Simulation summary

crystal; symmetry; method; result
BaHfGeO5; C2/c, No. 15; r²SCAN shifted to the HSE06 gap; "refractive index in the long-wavelength limit 1.85; high-frequency dielectric constant ε∞ 3.42; RI at 589 nm 1.88; long-wavelength refractive-index anisotropy 0.056; birefringence at a wavelength of 589 nm 0.061; Abbe number (νd) 47"
PtSnO4; I4_1md, No. 109; r²SCAN shifted to the HSE06 gap; "refractive index in the long-wavelength limit 2.36; high-frequency dielectric constant ε∞ 5.58; RI at 589 nm 2.48; long-wavelength refractive-index anisotropy 0.129; birefringence at a wavelength of 589 nm 0.124; direct-transition absorption onset at α = 1 × 10⁴ cm⁻¹ 2.97 eV"
Cu2CdO4; I41/a; r²SCAN shifted to the HSE06 gap; "refractive index in the long-wavelength limit 2.79; high-frequency dielectric constant ε∞ 7.77; RI at 589 nm 3.48; long-wavelength refractive-index anisotropy 0.594; birefringence at a wavelength of 589 nm 0.909; direct-transition absorption onset at α = 1 × 10⁴ cm⁻¹ 2.08 eV"
PrNdS2F2; P4mm, No. 99; r²SCAN shifted to the HSE06 gap; "refractive index in the long-wavelength limit 2.30; high-frequency dielectric constant ε∞ 5.31; RI at 589 nm 2.41; long-wavelength refractive-index anisotropy 0.166; birefringence at a wavelength of 589 nm 0.220; direct-transition absorption onset at α = 1 × 10⁴ cm⁻¹ 2.64 eV"